DFT results

vdW-DF2 predicts that orthorhombic YFO (Pnma, no. 62) has a formation energy of -2.75 eV per atom.
DFT-r2SCAN gives Ru3Pt (P-3m1, no. 164) a formation energy of 0.01 eV per atom.
DFT-r2SCAN gives ordered In0.5Ga0.5VO4 (C2/m, no. 12) a formation energy of -2.33 eV per atom.
DFT-HSE06 predicts that NbGa (Pnma, no. 62) has a formation energy of -0.42 eV per atom.
r2SCAN+rVV10 predicts that Na3Ac2BiS6 (C2/m, no. 12) has a formation energy of -1.70 eV per atom.
r2SCAN+rVV10 gives C10H12BrNO3S (P21, no. 4) a formation energy of -0.21 eV per atom.
DFT-HSE06 gives La2Zn3Hg3Si2 (C2) a formation energy of -0.44 eV per atom.
DFT-HSE06 predicts that ordered Sn0.5625Si0.4375 (P3m1, no. 156) (remark: doubtful: it includes the strain energy of another functional's geometry) has a formation energy of 0.20 eV per atom.
DFT-r2SCAN gives Mg3Ag2Ga9 (Immm, no. 71) a formation energy of -0.06 eV per atom.
DFT-HSE06 gives ZrPtGe (F-43m, no. 216) a formation energy of -1.20 eV per atom.
rVV10 predicts that C5H10N2Se2 (C2/c, no. 15) has a formation energy of -0.03 eV per atom.
r2SCAN+rVV10 predicts that a random alloy of Ge0.25Sn0.75S (Pnma) has a formation energy of -0.46 eV per atom.